Calculated properties

- Cr2IrN (space group P-6m2): r²SCAN M<sub>tot</sub> per f.u. 0.00 μB
- TaO<sub>2</sub>F (space group Pmma, No. 51): HSE total moment μ<sub>tot</sub> 0.00 μB per formula unit
- MgAl<sub>2</sub>SiF<sub>12</sub> (space group R-3, No. 148): r²SCAN magnetic moment 0.00 μB per formula unit
- PrHoAl4 (space group Immm): r²SCAN (remark: 4f moments left out) magnetic moment per formula unit 0.00 μB
- Sr2GeMnO6 (space group P-3m1): PBEsol0 (remark: not the ground state) M<sub>tot</sub> per f.u. 3.0 μB
- Na<sub>2</sub>Ba<sub>2</sub>FeTi<sub>3</sub>Si<sub>4</sub>O<sub>18</sub> (space group P1, No. 1): r2SCAN+U (remark: the magnetic order is undecided) magnetic moment per formula unit 4.00 μB
- post-perovskite MgSiO<sub>3</sub>: r²SCAN magnetic moment 0.00 μB/formula unit
- Fe<sub>2</sub>Co<sub>2</sub>Pd<sub>3</sub> (space group R3m, No. 160): GGA-PBEsol (remark: another spin order may be lower) total moment μ<sub>tot</sub> 9.85 μB per formula unit